Simulation summary

Within DFT-PBEsol, chalcopyrite ZnSnN2 is found to have a conventional cell volume of 214.2 Å³, a number of atoms in the cell of 16 and a volume per atom of 13.39 Å³.
Within r2SCAN+D3(BJ), VMoS2Se2 (R3m) is found to have a conventional cell volume (hexagonal axes) of 340.4 Å³ and a number of atoms in the cell of 18.
rhombohedral Sn3GeTe4 (No. 160) was studied in DFT-PBEsol, where its conventional cell volume (hexagonal axes) equals 724.3 Å³, its number of formula units Z equals 3 and its volume per atom equals 30.18 Å³.
trigonal Na2NiO2 (No. 164) was studied in SevenNet-l3i5 (machine-learned potential), where its conventional cell volume equals 82.63 Å³, its number of atoms in the cell equals 5 and its volume per atom equals 16.53 Å³.
tetragonal MnAl2Te4 (No. 121) was studied in DFT-PBEsol, where its conventional cell volume (Z = 2) equals 423.6 Å³ and its volume per atom equals 30.26 Å³.
rock-salt HfC (Fm-3m) was studied in DFT-PBEsol, where its conventional cell volume (Z = 4) equals 98.39 Å³.
Within PET-MAD-S 1.6 (machine-learned potential), ZnSiN2 (R3m) is found to have a conventional cell volume (hexagonal axes, Z = 3) of 125.2 Å³ and a volume per atom of 10.44 Å³.
Within DFT (r2SCAN), rock salt MgS (No. 225) is found to have a conventional cell volume of 140.9 Å³ and a number of atoms in the cell of 8.